Compound	Space group	Case	Method	Remark	Result
C4H2O4N2	P2_1/c	-	r²SCAN+rVV10	-	E_f -0.68 eV/atom
SrAg2AlS4 (strontium silver aluminum sulfide)	I222	-	r²SCAN	-	bare intraband plasma frequency ħω_p 2.09 eV; minimum principal-axis bare plasma energy ħω_p,min 1.89 eV; lowest plasmon energy 1.10 eV; width of the transparent window on the high-energy side of the plasmon 0.00 eV; solar absorptance of an opaque sample 78 %; visible light transmittance of a 10 nm film 81 %
kurgantaite SrCaB5O9Cl·H2O	-	-	r²SCAN	-	RMS atomic displacement (O, a axis, 298 K) 0.075 angstrom; RMS atomic displacement (O, b axis, 298 K) 0.095 angstrom; √⟨u_c²⟩ of O at 298 K 0.094 angstrom; RMS atomic displacement (Cl, a axis, 298 K) 0.146 angstrom; RMS atomic displacement (Cl, b axis, 298 K) 0.124 angstrom; √⟨u_c²⟩ of Cl at 298 K 0.116 angstrom
Zr4W intermetallic	P-1	-	PET-OMat-S (machine-learned potential)	-	atomic volume 21.6 A^3/atom
CsKZrS3 (cesium potassium zirconium sulfide)	C2/c	niobium incorporated on the zirconium sublattice	r²SCAN+rVV10 with HSE06 band edges	-	emission FWHM at 300 K for hole capture in charge state 0 0.42 eV
Tl2HgSnSe4 (thallium mercury tin selenide)	I-42m	-	r²SCAN and r²SCAN+rVV10	signs depend on the cell's orientation	electronic contribution to the electro-optic coefficient r63 1.07 pm/V; electronic contribution to the electro-optic coefficient r41 0.92 pm/V
Sr3Cu2Sc2O5S2	I4/mmm	CB electrons	r²SCAN+SOC	-	Seebeck coefficient at 600 K and a carrier concentration of 1e+18 cm⁻³ -475 uV/K; Seebeck coefficient at 600 K and a carrier concentration of 1e+19 cm⁻³ -281 uV/K; Seebeck coefficient at 600 K and a carrier concentration of 1e+20 cm⁻³ -115 uV/K; Seebeck coefficient at 600 K and a carrier concentration of 1e+21 cm⁻³ -57 uV/K
Bi2CoRuO8 (bismuth cobalt ruthenium oxide)	Cmmm	-	HSE	-	largest unsigned sphere-projected magnetic moment among cobalt sites 2.55 Bohr magnetons; largest unsigned sphere-projected magnetic moment among ruthenium sites 1.24 Bohr magnetons
Rb2Ni2NpS4 (rubidium nickel neptunium sulfide)	C2/m	-	r²SCAN	-	closest Ni–S contact distance 2.31 angstrom; closest Np–S contact distance 2.73 angstrom; closest Rb–S contact distance 3.32 angstrom
NbIr2Te6 (niobium iridium telluride)	C2/m	-	r²SCAN+rVV10	-	plasma frequency 2.79 eV; rms electron group velocity at EF 4.00 ×10⁵ m/s; λ × ρ0 27.3 ×10⁻¹⁶ Ω m²; ωp,min 2.06 eV; ωp,max 3.70 eV; electrical resistivity times electron mean free path (ρ·λ) for transport along the best axis 16.6 ×10⁻¹⁶ Ω m²
Rh(111)/ThO2(111)	-	-	r²SCAN+rVV10	-	interface spacing 2.18 angstrom
BaSrCuO3 (barium strontium copper oxide)	Imm2	-	r²SCAN	-	valence-band separation Ev1 − Ev2 within the VBM spin channel 0.77 eV
Mg3Zr4N7 (magnesium zirconium nitride)	R3	-	phonons alone in r²SCAN, at 300 K	-	r2SCAN electron mean free path at 300 K 8.5 nm
Mg3Cr2O8 (magnesium chromium oxide)	C222_1	-	r²SCAN+U	-	stiffness coefficient c44 58.5 GPa; stiffness coefficient c55 79.0 GPa; stiffness coefficient c66 62.9 GPa
ScHf4Ir2Cu3Sn5	C2	-	HSE	-	calculated electronic band gap 0.23 eV
LaAg2BiO2Se2	P4mm	-	HSE	-	calculated minimum direct band gap 1.28 eV; calculated Eg (with SOC) 0.92 eV; calculated lowest direct energy gap with spin–orbit effects 0.99 eV